Simulation summary

* F5 N2 Nb1 (space group No. 44): r²SCAN+rVV10 minimum N–N interatomic distance 1.09 angstrom, minimum niobium–fluorine bond distance d_min 1.86 angstrom
* Al1 Mn1 Si1 (space group No. 107): DFT (r2SCAN) B0 174 GPa
* As1 B1 Nb2 (space group No. 194): DFT (r2SCAN) Fermi-level density of states 0.29 per eV per atom
* PbFCl-type HoSF, conduction-band electrons: hybrid DFT (HSE06) thermopower S with 1e+18 carriers/cm³ at room temperature -378 uV/K, thermopower S with 1e+19 carriers/cm³ at room temperature -189 uV/K, thermopower S with 1e+20 carriers/cm³ at room temperature -56 uV/K
* ordered Cd0.5Zn0.5Se (space group No. 31): HSE06 with spin–orbit coupling thermoelectric power of the undoped crystal at 900 K -755 uV/K
* amorphous Si60La40 oxide: r²SCAN+rVV10 (remark: a learned potential made the glass) Cahill minimum lattice thermal conductivity at room temperature 0.85 W/mK, Cahill minimum lattice thermal conductivity κ_min at high temperature 0.93 W/mK, longitudinal sound speed cL 4.77 km/s, shear wave velocity 2.50 km/s
* Fr2FeS2 (space group Ibam): r²SCAN+rVV10 E_hull 24 meV/atom, density 5.78 g cm⁻³, formation energy E_f calculated with spin–orbit coupling (SOC) -1.067 eV/atom
* Al2 Co1 Ni1 Ti1 (space group No. 7), (2,2) superlattice: DFT-PBEsol density of states N(E) averaged over approximately EF ± 0.4 eV 0.912 states/eV per atom, spin polarization near the Fermi level -9.27 %, max. atomic spin moment ms 0.736 μB
* Ag2 La1 Zn10 (space group No. 69): DFT (r2SCAN) lanthanum 5d occupation number per atom 3.3, occupied La 5d band center relative to the Fermi level -1.91 eV, lanthanum 4f occupation number per atom 0.1, occupied La 4f band center relative to the Fermi level -1.85 eV, silver 4d occupation number per atom 9.8, occupied Ag 4d band center relative to the Fermi level -5.33 eV
* CoTe (space group P63/mmc), no spin: DFT (r2SCAN) E_f 0.1 eV/atom; vs measured: CoTe (NiAs type, P63/mmc): formation enthalpy = -0.195 eV/atom (298 K)
* Ca1 F7 P1 (space group No. 2), mobile holes (h⁺): r²SCAN with spin–orbit coupling (remark: The holes are so heavy that they may hop rather than move in bands, which the calculation assumes) thermopower S with 1e+18 carriers/cm³ at room temperature 843 uV/K, thermopower S with 1e+19 carriers/cm³ at room temperature 644 uV/K, thermopower S with 1e+20 carriers/cm³ at room temperature 446 uV/K, thermopower S with 1e+21 carriers/cm³ at room temperature 246 uV/K
* 3R-tantalum disulfide (space group No. 160), under biaxial strain of -0.5% in the (0001) plane: rev-vdW-DF2 density of states N(E) averaged over approximately EF ± 0.2 eV 0.769 states/eV per atom, ⟨vF⟩ 2.640 10⁵ m/s, strain energy per atom 0.856 meV/atom, mean in-plane stress (negative in compression) -1.336 GPa
* I6 Na1 V1 W1 (space group No. 84): r²SCAN+U+rVV10 (remark: not an altermagnet, but too close in energy to one to be ranked) maximum spin polarization of the current over all directions 0.00 %, maximal altermagnetic spin-splitting energy 0.00 eV, avg. altermagnetic splitting ΔE_avg 0.000 eV
* C1 Dy1 Ru2 Si1 (space group No. 63): DFT (r2SCAN) C11 252 GPa, C12 156 GPa, C13 142 GPa, C22 367 GPa, C23 131 GPa, C33 325 GPa
* Ge3 Hf3 Rh1 (space group No. 12): DFT (r2SCAN) hafnium 5d occupation number per atom 3.1, occupied Hf 5d band center relative to the Fermi level -2.63 eV, rhodium 4d occupation number per atom 8.4, occupied Rh 4d band center relative to the Fermi level -3.24 eV, germanium 4s occupation number per atom 1.3, occupied Ge 4s band center relative to the Fermi level -9.78 eV
* gadolinium pyrogermanate (Gd2Ge2O7) (space group No. 1): DFT (r2SCAN) B0 121 GPa